Task: estimate the r2SCAN+U result for Na2InCrO4 (space group P2/m, No. 10).
Answer: Cr quadrupolar coupling constant C_Q (absolute value) 4.99 MHz and highest Cr NQR frequency 2.55 MHz

Task: estimate the r2SCAN meta-GGA result for YAg7Zn5 (space group Imm2).
Answer: CIELAB lightness 89, a* value -1, CIELAB b* 9 and C*_ab 9

Task: estimate the r2SCAN meta-GGA result for SrInBi2 (space group P4/mmm, No. 123).
Answer: bulk modulus K 40 GPa

Q: What does r2SCAN+rVV10 give for LaPO4(010) (monazite structure) covered by W(110) (remark: this method failed a lab check: a work of adhesion's change between two substrates)?
A: The separation work is 0.970 J m-2, the work of adhesion (capped at twice the metal surface energy) is 0.973 J m-2 and the equilibrium contact angle is 139 deg.

Task: estimate the DFT (PBEsol) result for CsBaCO3F (space group P-6m2, No. 187).
Answer: bulk modulus K 41 GPa

Q: What does r2SCAN meta-GGA give for V_Rb migration in rock-salt rubidium iodide (singly negative)?
A: The migration energy for a nearest-neighbour jump of 5.23 Å is 0.59 eV.

Task: estimate the r2SCAN meta-GGA result for Ca2AlGeP (space group P21/m).
Answer: 11 component of the elastic stiffness tensor in Voigt notation 69.8 GPa, 12 component of the elastic stiffness tensor in Voigt notation 40.7 GPa, 13 component of the elastic stiffness tensor in Voigt notation 42.9 GPa, 22 component of the elastic stiffness tensor in Voigt notation 116 GPa, 23 component of the elastic stiffness tensor in Voigt notation 21.1 GPa and 33 component of the elastic stiffness tensor in Voigt notation 94.4 GPa

Task: estimate the r2SCAN+rVV10 result for NaLiNbCl6 (space group P-31c, No. 163).
Answer: n(Nb 4d) per atom summed over filled states 3.5, n(Cl 3p) per atom summed over filled states 5.5 and occupied Cl 3p band center relative to the valence band maximum -3.93 eV